Simulation summary

- Cm4SiS3 in I4/mmm: r²SCAN sizes of spin moments (with spin-orbit coupling, Cm) 6.56 μB
- Pa2VO6 in Pnnm: r²SCAN sizes of spin moments (with spin-orbit coupling, Pa) 0.14 μB, sizes of spin moments (with spin-orbit coupling, V) 1.95 μB, net spin moment (with spin-orbit coupling) 2.97 μB per formula unit
- TaFe4In in F-43m: r²SCAN sizes of spin moments (with spin-orbit coupling, Ta) 0.84 μB, sizes of spin moments (with spin-orbit coupling, Fe) 2.45 μB, net spin moment (with spin-orbit coupling) 8.08 μB per formula unit
- In2UBr4Cl2 in C2/m: r²SCAN+U sizes of spin moments (with spin-orbit coupling, U) 1.78 μB, net spin moment (with spin-orbit coupling) 1.90 μB per formula unit
- Cs2HgF6 in P6_3mc: r²SCAN sizes of spin moments (with spin-orbit coupling, Hg) 0.57 μB, sizes of spin moments (with spin-orbit coupling, F) 0.23 μB
- TlCuInF6 in Imma: r²SCAN sizes of spin moments (with spin-orbit coupling, Cu) 0.76 μB
- Cr6RhIr5 in Immm: r²SCAN sizes of spin moments (with spin-orbit coupling, Cr) 2.67 μB
- Ba4RuIr2O10 in Cmc2_1: r²SCAN sizes of spin moments (with spin-orbit coupling, Ru) 1.11 μB, net spin moment (with spin-orbit coupling) 2.06 μB per formula unit
- Ta3VMn2 in P4/mmm: r²SCAN sizes of spin moments (with spin-orbit coupling, V) 0.65 μB
- Ba4PuN5 in I4: r²SCAN sizes of spin moments (with spin-orbit coupling, Pu) 1.19 μB
- Ac3CoMn2O9 in P-3m1: r²SCAN+U sizes of spin moments (with spin-orbit coupling, Co) 2.41 μB, sizes of spin moments (with spin-orbit coupling, Mn) 3.21 μB, net spin moment (with spin-orbit coupling) 9.99 μB per formula unit
- Cs2LaNpS4 in P-3m1: r²SCAN+rVV10 sizes of spin moments (with spin-orbit coupling, Np) 3.53 μB, net spin moment (with spin-orbit coupling) 3.88 μB per formula unit
- Mg2PuIrO8 in Cmmm: r²SCAN sizes of spin moments (with spin-orbit coupling, Pu) 1.14 μB, sizes of spin moments (with spin-orbit coupling, Ir) 0.69 μB
- VNiSb in P4/nmm: r²SCAN sizes of spin moments (with spin-orbit coupling, V) 1.40 μB
- RbNpNbO6 in Imma: r²SCAN sizes of spin moments (with spin-orbit coupling, Np) 0.94 μB
- Sr3SnN in Pm-3m: r²SCAN+rVV10 sizes of spin moments (with spin-orbit coupling, Sn) 0.00 μB, net spin moment (with spin-orbit coupling) 0.00 μB per formula unit
- NaMnSn2Cl8 in P2/m: r²SCAN+U+rVV10 sizes of spin moments (with spin-orbit coupling, Mn) 4.41 μB
- Cs2MnI6 in Fm-3m: r²SCAN+U+rVV10 sizes of spin moments (with spin-orbit coupling, Mn) 4.19 μB, net spin moment (with spin-orbit coupling) 3.41 μB per formula unit
- Sr2UPuN4 in P2/m: r²SCAN sizes of spin moments (with spin-orbit coupling, U) 0.95 μB, sizes of spin moments (with spin-orbit coupling, Pu) 3.99 μB, net spin moment (with spin-orbit coupling) 5.73 μB per formula unit
- Cr3SeI4Cl3 in P3m1: r²SCAN+U+rVV10 sizes of spin moments (with spin-orbit coupling, Cr) 2.95 μB, sizes of spin moments (with spin-orbit coupling, Se) 0.23 μB, net spin moment (with spin-orbit coupling) 9.03 μB per formula unit
- NaNpSeS in R3m: r²SCAN+rVV10 sizes of spin moments (with spin-orbit coupling, Np) 3.48 μB
- K3Pt2O4 in Cmcm: r²SCAN sizes of spin moments (with spin-orbit coupling, Pt) 0.18 μB, net spin moment (with spin-orbit coupling) 0.88 μB per formula unit
- Cr2Rh6Pt in C2/m: r²SCAN sizes of spin moments (with spin-orbit coupling, Cr) 2.73 μB
- Rb2NaPuBr6 in P2_1/c: r²SCAN+U sizes of spin moments (with spin-orbit coupling, Pu) 4.65 μB, net spin moment (with spin-orbit coupling) 4.86 μB per formula unit
- Rb2TlMnCl6 in P-1: r²SCAN+U+rVV10 sizes of spin moments (with spin-orbit coupling, Mn) 4.31 μB
- Tl2NiVF6 in Fm-3m: r²SCAN+U sizes of spin moments (with spin-orbit coupling, Ni) 1.77 μB, sizes of spin moments (with spin-orbit coupling, V) 2.31 μB, net spin moment (with spin-orbit coupling) 5.00 μB per formula unit
- CsZnZrTe3 in P2_1/m: r²SCAN+rVV10 sizes of spin moments (with spin-orbit coupling, Zr) 0.57 μB
- ScWMoO6 in P-31c: r²SCAN+U sizes of spin moments (with spin-orbit coupling, Mo) 1.78 μB
- PbYb2S4 in Pnma: r²SCAN+rVV10 sizes of spin moments (with spin-orbit coupling, Yb) 0.31 μB, net spin moment (with spin-orbit coupling) 0.63 μB per formula unit
- CoPt3Ge4 in Pm: r²SCAN sizes of spin moments (with spin-orbit coupling, Co) 0.97 μB
- FePtInO6 in P4_2nm: r²SCAN+U sizes of spin moments (with spin-orbit coupling, Fe) 3.91 μB, sizes of spin moments (with spin-orbit coupling, Pt) 0.42 μB, sizes of spin moments (with spin-orbit coupling, O) 0.14 μB
- MgAmSi2O6 in C2/c: r²SCAN sizes of spin moments (with spin-orbit coupling, Am) 6.13 μB